DFT results

Li$_{8}$CoO$_{6}$ (P6$_{3}$cm, hexagonal) was studied in PBE (remark: doubtful), where its total moment μ$_{tot}$ equals 1.00 μB per formula unit.
Within r2SCAN, ZrFe$_{4}$Al$_{8}$ (I4/mmm, tetragonal) is found to have a total moment μ$_{tot}$ of 6.40 μB per formula unit.